CoNbScSi2 [C2/m] / GGA-PBEsol / unit-cell volume (Z = 4): 291.9 Å³ / volume per atom: 14.59 Å³
Au2PdTi [Pmmn] / r²SCAN / unit-cell volume (Z = 2): 129.1 Å³
Zn2BeTe3 [Imm2] / GGA-PBEsol / unit-cell volume (12 atoms): 309.7 Å³
CuNiAl [Imma] / GGA-PBEsol / unit-cell volume (Z = 4): 146.8 Å³
Ga2In2SSe3 [P3m1] / PBE+D3(BJ) / unit-cell volume: 208.3 Å³ / number of formula units Z: 1 / volume per atom: 26.04 Å³
TaRhCo4 [F-43m] / HSE (remark: doubtful) / unit-cell volume (Z = 4): 307.3 Å³
CuAl4 [C2/m] / EAM (force field) / unit-cell volume: 143.8 Å³ / number of atoms in the cell: 10
GaAl3Au2Zr2 [Fmmm] / PET-MAD-S 1.6 (machine-learned potential) / unit-cell volume: 551.2 Å³ / number of formula units Z: 4 / volume per atom: 17.22 Å³
TlSbO2 [C2/c] / r2SCAN+rVV10 / unit-cell volume (Z = 4): 318.2 Å³
Cu2ZnSnS4 [I-4] / B3LYP / unit-cell volume: 339.7 Å³ / number of atoms in the cell: 16 / volume per atom: 21.23 Å³
PbPd2Li [Fm-3m] / optB88-vdW / unit-cell volume: 283.8 Å³ / number of formula units Z: 4
Ba4Se2IBr [P2/m] / r2SCAN+rVV10 / unit-cell volume: 296.7 Å³ / number of formula units Z: 1
BeK2RbCsAs2 [R3m] / r²SCAN / unit-cell volume (hexagonal axes, 21 atoms): 798.5 Å³
Ir2SiO6 [Pnma] / r²SCAN / unit-cell volume (Z = 4): 394.6 Å³ / volume per atom: 10.96 Å³
GaIn2As3 [P3m1] / PET-MAD-S 1.6 (machine-learned potential) / unit-cell volume (Z = 1): 159.5 Å³
rutile RuO2 / SCAN / unit-cell volume: 62.17 Å³ / number of formula units Z: 2
Si3N2P2 [P21/m] / PET-OMat-S (machine-learned potential) / unit-cell volume: 208.5 Å³ / number of formula units Z: 2
Zn3Cd2S2Te3 [R3m] / r2SCAN+SOC / unit-cell volume (hexagonal axes): 818.0 Å³ / number of atoms in the cell: 30
WV4Zr [F-43m] / r²SCAN / unit-cell volume: 364.1 Å³ / number of atoms in the cell: 24
TaYO4 [Cmmm] / GGA-PBE / unit-cell volume (12 atoms): 162.3 Å³
AuTlSe2 [Pmmm] / r²SCAN / unit-cell volume: 114.7 Å³ / number of atoms in the cell: 4
SnTi2O6 [Pbcn] / r2SCAN+U+rVV10 / unit-cell volume (Z = 4): 385.2 Å³
ZnPd3O6 [Cmmm] / r²SCAN / unit-cell volume: 220.1 Å³ / number of formula units Z: 2
Al3BN4 [Pmn21] / HSE / unit-cell volume (16 atoms): 145.8 Å³
PtGe3S4Se2Te2 [P1] / r2SCAN+D3(BJ) / unit-cell volume: 268.5 Å³ / number of atoms in the cell: 12
MgMnCoPt [F-43m] / r2SCAN+rVV10 / unit-cell volume (Z = 4): 223.7 Å³
CoAg2Ge2Te5 [R-3m] / r2SCAN+rVV10 / unit-cell volume (hexagonal axes): 727.2 Å³ / number of formula units Z: 3 / volume per atom: 24.24 Å³
LaNiCuGa [R3m] / GGA-PBEsol / unit-cell volume (hexagonal axes): 220.1 Å³ / number of atoms in the cell: 12
AlGaMg6 [P4/mmm] / mBEEF / unit-cell volume (8 atoms): 162.9 Å³
Ge3SSe2 [I4/mmm] / PET-OMat-S (machine-learned potential) / unit-cell volume (Z = 2): 263.0 Å³ / volume per atom: 21.92 Å³
La2Zn2AsSbO2 [P4mm] / AM05 / unit-cell volume: 156.6 Å³ / number of formula units Z: 1 / volume per atom: 19.57 Å³
CsLa2H2S2 [P-3m1] / r²SCAN / unit-cell volume (21 atoms): 527.3 Å³